zinc-blende AlP (+2% axial strain along [111] at fixed cross-section) was studied in GGA-PBEsol, where its ⟨d<sub>NN</sub>⟩ equals 2.383 Å, its smallest first-neighbour distance of aluminum equals 2.383 Å and its longest center-to-vertex distance in the Al coordination polyhedron equals 2.401 Å.

matlockite-type FISr (cell parameters taken from BaFI) was studied in GGA-PBEsol (remark: doubtful), where its ⟨d<sub>NN</sub>⟩ equals 2.868 Å.

Within GGA-PBEsol, the (110) face of orthorhombic S<sub>4</sub>SnTi in Imma (10.0 Å thick film) is found to have a ⟨d<sub>NN</sub>⟩ of 2.374 Å, a z<sub>max</sub> − z<sub>min</sub> of the slab's atomic positions of 8.294 Å and a minimum atomic pair distance r<sub>min</sub> of 2.274 Å.

tetragonal AlN<sub>2</sub>Ti in I-42d (cell parameters taken from GaAlN<sub>2</sub>) was studied in GGA-PBEsol, where its ⟨d<sub>NN</sub>⟩ equals 1.903 Å and its mean bond length between the Ti site and its 4 nearest neighbours equals 1.960 Å.

Within GGA-PBEsol, tetragonal MoNW in I-4m2 (cell parameters taken from WMoC) is found to have a ⟨d<sub>NN</sub>⟩ of 2.093 Å and a mean bond length between the N site and its 6 nearest neighbours of 2.122 Å.

Within GGA-PBEsol, tetragonal AlIn<sub>2</sub>P<sub>2</sub>Sb in I-4m2 (cell parameters taken from Ga<sub>2</sub>AlP<sub>2</sub>Sb) is found to have a ⟨d<sub>NN</sub>⟩ of 2.407 Å and a mean bond length between the In site and its 4 nearest neighbours of 2.542 Å.

Within GGA-PBEsol, hexagonal AlCNb<sub>2</sub> in P6<sub>3</sub>/mmc (cell parameters taken from V<sub>2</sub>AlC) is found to have a ⟨d<sub>NN</sub>⟩ of 2.208 Å and a mean bond length between the Nb site and its 3 nearest neighbours of 2.071 Å.

Within GGA-PBEsol, cubic CHf in Fm-3m (cell parameters taken from TiC) is found to have a ⟨d<sub>NN</sub>⟩ of 2.147 Å and a mean bond length between the Hf site and its 6 nearest neighbours of 2.147 Å.

rhombohedral AgInSe<sub>2</sub> in R-3m (cell parameters taken from NaInSe<sub>2</sub>) was studied in GGA-PBEsol, where its ⟨d<sub>NN</sub>⟩ equals 2.861 Å and its mean bond length between the Ag site and its 6 nearest neighbours equals 2.922 Å.

The (010) face of orthorhombic CoMoTi in Ima2 (8.8 Å thick film) was studied in GGA-PBEsol, where its ⟨d<sub>NN</sub>⟩ equals 2.434 Å, its z<sub>max</sub> − z<sub>min</sub> of the slab's atomic positions equals 7.420 Å and its minimum atomic pair distance r<sub>min</sub> equals 2.346 Å.

rhombohedral N<sub>3</sub>NbTa<sub>2</sub> in R32 (+3.6% biaxial strain parallel to (0001), zero out-of-plane strain) was studied in r²SCAN, where its ⟨d<sub>NN</sub>⟩ equals 2.267 Å, its smallest first-neighbour distance of nitrogen equals 2.264 Å and its longest center-to-vertex distance in the N coordination polyhedron equals 2.284 Å.

The (001) surface of Ni3Sn2Sb2 in C2/m (15.5 Å film) was studied in GGA-PBE, where its ⟨d<sub>NN</sub>⟩ equals 2.570 Å, its z<sub>max</sub> − z<sub>min</sub> of the slab's atomic positions equals 13.63 Å and its minimum atomic pair distance r<sub>min</sub> equals 2.448 Å.

Within GGA-PBE, an isolated sheet of GeSSe (+2.4% in-plane uniaxial strain perpendicular to the shortest lattice vector, other dimensions fixed) is found to have a ⟨d<sub>NN</sub>⟩ of 2.494 Å, a vertical height h between the lowest and highest atoms of 2.888 Å, a smallest first-neighbour distance of selenium of 2.556 Å and a longest center-to-vertex distance in the Se coordination polyhedron of 2.585 Å.

trigonal As<sub>2</sub>O<sub>6</sub>Sr in P-31m (cell parameters taken from SrSb<sub>2</sub>O<sub>6</sub>) was studied in GGA-PBEsol, where its ⟨d<sub>NN</sub>⟩ equals 2.020 Å and its mean bond length between the As site and its 6 nearest neighbours equals 1.940 Å.

cubic perovskite KO<sub>3</sub>Ta (-3.6% biaxial strain parallel to (001), zero out-of-plane strain) was studied in r²SCAN, where its ⟨d<sub>NN</sub>⟩ equals 2.100 Å, its smallest first-neighbour distance of potassium equals 2.724 Å and its longest center-to-vertex distance in the K coordination polyhedron equals 2.775 Å.

trigonal CuIr in P-3m1 (cell parameters taken from RuIr) was studied in GGA-PBEsol, where its ⟨d<sub>NN</sub>⟩ equals 2.636 Å and its mean bond length between the Cu site and its 12 nearest neighbours equals 2.673 Å.

tetragonal Al<sub>2</sub>BaCa<sub>3</sub>Nb<sub>2</sub>O<sub>12</sub> in I4mm (cell parameters taken from BaSr<sub>3</sub>Al<sub>2</sub>Nb<sub>2</sub>O<sub>12</sub>) was studied in r²SCAN, where its ⟨d<sub>NN</sub>⟩ equals 2.078 Å and its mean bond length between the Ca site and its 12 nearest neighbours equals 2.795 Å.

An isolated sheet of rhombohedral BiMnSbTe<sub>4</sub> in R3m (thickness 1 layer) was studied in PBE+D3(BJ), where its ⟨d<sub>NN</sub>⟩ equals 2.944 Å, its vertical height h between the lowest and highest atoms equals 10.74 Å and its lattice parameter a equals 4.224 Å.

cubic Mo in Im-3m (shear strain of +3% between the [001] and [110] directions) was studied in GGA-PBEsol, where its ⟨d<sub>NN</sub>⟩ equals 2.672 Å, its smallest first-neighbour distance of molybdenum equals 2.672 Å and its longest center-to-vertex distance in the Mo coordination polyhedron equals 2.748 Å.

The (001) face of rock-salt CaTe (9.4 Å thick film) was studied in GGA-PBEsol, where its ⟨d<sub>NN</sub>⟩ equals 3.105 Å, its z<sub>max</sub> − z<sub>min</sub> of the slab's atomic positions equals 6.430 Å and its minimum atomic pair distance r<sub>min</sub> equals 3.059 Å.

InBN2 in P-4m2 (+1% biaxial strain in the (001) plane, other dimensions held) was studied in GGA-PBEsol, where its ⟨d<sub>NN</sub>⟩ equals 1.787 Å, its smallest first-neighbour distance of boron equals 1.677 Å and its longest center-to-vertex distance in the B coordination polyhedron equals 1.677 Å.

cubic NbRh<sub>3</sub> in Pm-3m (cell parameters taken from HfRh<sub>3</sub>) was studied in GGA-PBEsol, where its ⟨d<sub>NN</sub>⟩ equals 2.754 Å and its mean bond length between the Nb site and its 12 nearest neighbours equals 2.754 Å.

SnZrSe4 in I-4 (on the lattice of SnGeSe4) was studied in GGA-PBEsol, where its ⟨d<sub>NN</sub>⟩ equals 2.537 Å and its mean bond length between the Zr site and its 4 nearest neighbours equals 2.534 Å.

antifluorite Mg<sub>2</sub>Sn (+2% biaxial strain parallel to (001), zero out-of-plane strain) was studied in GGA-PBEsol, where its ⟨d<sub>NN</sub>⟩ equals 2.960 Å, its smallest first-neighbour distance of magnesium equals 2.960 Å and its longest center-to-vertex distance in the Mg coordination polyhedron equals 2.960 Å.

The (110) surface of IrPd in P4/mmm (9.7 Å film) was studied in GGA-PBE, where its ⟨d<sub>NN</sub>⟩ equals 2.679 Å, its z<sub>max</sub> − z<sub>min</sub> of the slab's atomic positions equals 7.896 Å and its minimum atomic pair distance r<sub>min</sub> equals 2.611 Å.

rhombohedral N<sub>2</sub>SiZn in R3m (+1.5% biaxial strain parallel to (0001), zero out-of-plane strain) was studied in PBE+D3(BJ), where its ⟨d<sub>NN</sub>⟩ equals 1.793 Å, its smallest first-neighbour distance of silicon equals 1.660 Å and its longest center-to-vertex distance in the Si coordination polyhedron equals 1.660 Å.

rhombohedral CdSe<sub>2</sub>Sn in R-3m (cell parameters taken from PbCdSe<sub>2</sub>) was studied in GGA-PBEsol, where its ⟨d<sub>NN</sub>⟩ equals 2.903 Å and its mean bond length between the Sn site and its 6 nearest neighbours equals 3.001 Å.

Within GGA-PBEsol, PbZnSe2 in P-4m2 (on the lattice of CdZnSe2) is found to have a ⟨d<sub>NN</sub>⟩ of 2.451 Å and a mean bond length between the Pb site and its 4 nearest neighbours of 2.766 Å.

tetragonal CuIn<sub>2</sub> in I4/mcm (cell parameters taken from AgIn<sub>2</sub>) was studied in GGA-PBEsol, where its ⟨d<sub>NN</sub>⟩ equals 2.875 Å and its mean bond length between the Cu site and its 10 nearest neighbours equals 2.883 Å.

Within GGA-PBEsol, rhombohedral Ni<sub>3</sub>Pb<sub>2</sub>Se<sub>2</sub> in R-3m (cell parameters taken from Ni<sub>3</sub>Pb<sub>2</sub>S<sub>2</sub>) is found to have a ⟨d<sub>NN</sub>⟩ of 2.404 Å and a mean bond length between the Se site and its 3 nearest neighbours of 2.257 Å.

Within GGA-PBE, the (100) surface of Ag2BrI in C2/m (6.4 Å film) (remark: doubtful: the cells may differ in a second way, such as a distortion that only some of them made, so their differences needn't come from the stated change) is found to have a ⟨d<sub>NN</sub>⟩ of 2.717 Å, a z<sub>max</sub> − z<sub>min</sub> of the slab's atomic positions of 6.086 Å and a minimum atomic pair distance r<sub>min</sub> of 2.670 Å.

The (010) face of monoclinic Ge<sub>3</sub>STe<sub>2</sub> in Cm (4.0 Å thick film) was studied in GGA-PBEsol, where its ⟨d<sub>NN</sub>⟩ equals 2.592 Å, its z<sub>max</sub> − z<sub>min</sub> of the slab's atomic positions equals 2.344 Å and its minimum atomic pair distance r<sub>min</sub> equals 2.408 Å.